[PBEsol] pyrochlore scandium disilicate (Fd-3m, no. 227), biaxial ε∥ = -1%, (111) plane: lowest Γ-point phonon frequency excluding acoustic modes (imaginary reported as negative) = -29.49 cm^-1, relative permittivity εr (electronic contribution, averaged over directions) = 4.446, mean long-wavelength refractive index = 2.108, linear birefringence (e-ray index minus o-ray index) = 0.003 [lab value: unstrained Sc2Si2O7 (thortveitite, C2/m): refractive index 1.793 (single crystal, at 589 nm, middle principal value)]
[r2SCAN] trigonal Sn2In2CaBa (P-3m1, no. 164): reflectance (λ = 450 nm) = 46 %, reflectance (λ = 550 nm) = 42 %, reflectance (λ = 633 nm) = 41 %, reflectance (λ = 650 nm) = 40 %
[HSE06] orthorhombic NiScP (Pnma, no. 62), (010) slab, 7.4-Å-thick slab: theoretical band-gap energy = 0.28 eV
[HSE06+D3] chalcopyrite ZGP (I-42d, no. 122): c33 = 142 GPa, c44 = 72.3 GPa, c66 = 70.8 GPa
[r2SCAN with HSE06 band edges] perovskite calcium zirconium sulfide, zirconium-on-calcium antisite, growth conditions most conducive to defect formation (remark: further charges may be stable): E_f(q = +2, EF = E_VBM) = -2.94 eV, E_f(q = +1, EF = E_VBM) = -1.01 eV
[r2SCAN] monoclinic ZnZr2Si (P21/m, no. 11): C_abs/V of a small sphere in water (400–700 nm) = 15 μm²/μm³, C_abs/V of a small sphere in water (700–1350 nm) = 7.3 μm²/μm³
[r2SCAN] orthorhombic AuTiZr2 (Ama2, no. 40): maximum ρλ over the transport axes = 20.8 ×10⁻¹⁶ Ω m²
[r2SCAN] ZrTiPd2 (P21/m): Vzz(Zr) = 3.65 ×10²¹ V/m², EFG asymmetry (Zr) = 0.30, abs(CQ) for Zr = 15.5 MHz, highest pure quadrupole resonance frequency of zirconium = 4.57 MHz, Vzz(Ti) = 1.21 ×10²¹ V/m², EFG asymmetry (Ti) = 0.60
[HSE12s] IrRh2Ga3 (P4/mmm): theoretical band-gap energy = 0.00 eV
[r2SCAN+U] orthorhombic VPaRbO4 (Imma, no. 74): abs(CQ) for V = 2.60 MHz, highest pure quadrupole resonance frequency of vanadium = 0.511 MHz
[r2SCAN] tetragonal Pt2Co (I4/mmm, no. 139), (101) slab, terminated by Pt over Pt: E_vac − EF = 5.05 eV
[r2SCAN] monoclinic Ni7Ti3 (C2/m, no. 12): bare Drude plasma energy = 2.25 eV, minimum unscreened plasma energy over polarizations = 1.13 eV, ħω of the lowest plasmon = 12.99 eV, solar absorptance αs (opaque) = 40 %, visible light transmission (VLT) through a 10 nm film = 11 %, hyperbolic window width = 0.00 eV
[r2SCAN] hexagonal Sn3IrRh2Sc3 (P-62m, no. 189): ε1 at 633 nm = 17, imaginary dielectric function ε2(633 nm) = 23
[AMSET without the carriers' screening of phonons (r2SCAN's bands fitted to HSE06's, with spin-orbit coupling)] monoclinic digallium pentatelluride (Ga2Te5) (C2/m, no. 12), temperature: 600, bands: hse06, carriers: holes, doping: 19: thermoelectric power from AMSET for 10¹⁹ holes/cm³ at 600 K = 385 μV/K
[HSE06] triclinic MgGe2O5 (P-1, no. 2), chromium replacing magnesium (remark: further charges may be stable): charge-state transition level (+3/+2) referenced to the VBM = 0.11 eV, charge-state transition level (+3/+2) under the CBM = 4.55 eV, charge-state transition level (+2/+1) referenced to the VBM = 0.18 eV, charge-state transition level (+2/+1) under the CBM = 4.48 eV, charge-state transition level (+1/0) referenced to the VBM = 3.62 eV, charge-state transition level (+1/0) under the CBM = 1.04 eV
[r2SCAN with spin–orbit coupling] orthorhombic Sn2CaO5 (Cmcm, no. 63), conduction-band electrons: thermoelectric power (TEP) at 900 K with doping of 1e+18 per cubic centimetre = -485 μV/K, thermoelectric power (TEP) at 900 K with doping of 1e+19 per cubic centimetre = -290 μV/K, thermoelectric power (TEP) at 900 K with doping of 1e+20 per cubic centimetre = -120 μV/K
[r2SCAN+rVV10] Os(0001) on Sn-ended CaSnO3(010) (orthorhombic perovskite structure) (remark: this method failed a lab check: a work of adhesion's change between two substrates): work of separation = 2.46 J/m^2, work of adhesion (capped at twice the metal surface energy) = 2.46 J/m^2, equilibrium wetting angle θeq = 109 degrees
[r2SCAN] orthorhombic Ru2CaC2 (Fddd, no. 70): CIELAB lightness = 76, CIELAB red-green coordinate a* = -1, b* = 3, C* = 3
[r2SCAN+rVV10 shifted to the HSE06 gap] RbP15 (P-1): refractive index at 589 nm for light polarized at 48° to a = 2.83, n at 589 nm along the indicatrix axis 34° from the crystallographic c axis = 3.01, RI at 589 nm (vibration direction 45° from b) = 3.44
[r2SCAN] tetragonal EuFr2F4 (I4/mmm, no. 139): maximum ρλ over the transport axes = 235 ×10⁻¹⁶ Ω m², transport spin polarization = 8 %
[r2SCAN] orthorhombic Al5Rh6Mn (Cmmm, no. 65): saturation magnetization = 0.34 T, DOS spin polarization at EF = 14 %
[r2SCAN+rVV10 with HSE06 band edges] orthorhombic KRbS (Pnma, no. 62), rubidium self-interstitial, growth conditions most conducive to defect formation: defect formation energy at mid-gap = 0.78 eV
[r2SCAN] monoclinic Sn4In2Ba3 (C2/m, no. 12): stiffness matrix element C11 = 48.3 GPa, stiffness matrix element C12 = 34.8 GPa, stiffness matrix element C13 = 16.5 GPa, stiffness matrix element C22 = 74.7 GPa, stiffness matrix element C23 = 15.4 GPa, stiffness matrix element C33 = 69.9 GPa
[PBE] orthorhombic SnGa2GeS6 (Fdd2, no. 43): theoretical smallest direct gap = 1.08 eV